DFT results

1. Sr₅Ti₂N₆ [C2/c], titanium on the strontium site (Ti_Sr), on the 8f position with (x, y, z) = (0.16, 0.38, 0.72): HSE (remark: further charges may be stable) charge-state transition level (+2/+1) referenced to the VBM 1.83 eV, charge-state transition level (+2/+1) under the CBM 0.76 eV, charge-state transition level (+1/0) referenced to the VBM 2.35 eV, charge-state transition level (+1/0) under the CBM 0.24 eV
2. tricalcium tungstate [R3̄], substitutional nickel on the tungsten site (Ni_W), position 3a, x/a = 0, y/b = 0, z/c = 0: DD-RSH-CAM charge-state transition level (+1/0) referenced to the VBM 2.70 eV, charge-state transition level (+1/0) under the CBM 3.75 eV, charge-state transition level (0/-1) referenced to the VBM 2.71 eV, charge-state transition level (0/-1) under the CBM 3.74 eV, charge-state transition level (-1/-2) referenced to the VBM 3.50 eV, charge-state transition level (-1/-2) under the CBM 2.95 eV
3. calcium oxalate [Pmna], substitutional chlorine on the oxygen site (Cl_O), site multiplicity 4, Wyckoff letter h, frac. coords 0 0.47 0.18: HSE charge-state transition level (+1/0) referenced to the VBM 2.67 eV, charge-state transition level (+1/0) under the CBM 2.26 eV
4. amorphous Si3N4, Cl on N's site, mean over sites: HSE (remark: this method failed its lab check in oxides; a learned potential made the glass) charge-state transition level (+2/+1) referenced to the VBM 2.09 eV, charge-state transition level (+2/+1) under the CBM 2.12 eV, charge-state transition level (+1/0) referenced to the VBM 1.02 eV, charge-state transition level (+1/0) under the CBM 3.19 eV, charge-state transition level (+2/0) referenced to the VBM 1.55 eV, charge-state transition level (+2/0) under the CBM 2.66 eV